crystal & space group & functional & remark & result \\
\hline
In1 P2 Pd8 & C2/m & DFT (r2SCAN) & - & cell volume V (Z = 2) 337.0 Å³ \\
Ga2 La1 Ru1 & Cmcm & r²SCAN+rVV10 & - & unit cell volume 314.6 Å³; number of atoms in the cell 16; volume per atom 19.66 Å³ \\
C36 NbCo$_2$ & P6$_3$/mmc & DFT (r2SCAN) & - & unit-cell volume 296.9 Å³; number of atoms in the cell 24 \\
Ge2 O7 Sn2 & P$\bar{1}$ & r²SCAN+rVV10 & - & unit cell volume (Z = 4) 590.5 Å³ \\
Cl6 Cr1 Pb1 Rb1 & P312 & r²SCAN+U+rVV10 & - & volume of the unit cell (9 atoms) 279.6 Å³; volume per atom 31.07 Å³ \\
LiBH4 & Pnma & revPBE & it relaxed far from the starting structure & unit cell volume 234.2 Å³; number of atoms in the cell 24 \\
half-Heusler LiMnAs & - & r²SCAN+rVV10 & - & conventional cell volume (Z = 4) 213.4 Å³; volume per atom 17.78 Å³ \\
C1 N1 Ti2 & P$\bar{3}$m1 & DFT (r2SCAN) & - & conventional cell volume 118.9 Å³; number of atoms in the cell 12 \\
Co2 Hf1 Pt1 Si4 & Pm & SevenNet-0 (machine-learned potential) & - & unit cell volume 111.5 Å³; number of formula units Z 1 \\
Hg2BiCl & R3m & PET-MAD-S 1.6 (machine-learned potential) & - & unit cell volume (hexagonal axes) 418.3 Å³; number of atoms in the cell 12 \\
MgCdZn2O4 & I-42m & DFT-PBEsol & - & cell volume 203.9 Å³; number of formula units Z 2 \\
As1 Cd1 Ge1 P1 & I2$_1$2$_1$2$_1$ & DFT (LDA) & - & conventional cell volume 366.1 Å³; number of atoms in the cell 16; volume per atom 22.88 Å³ \\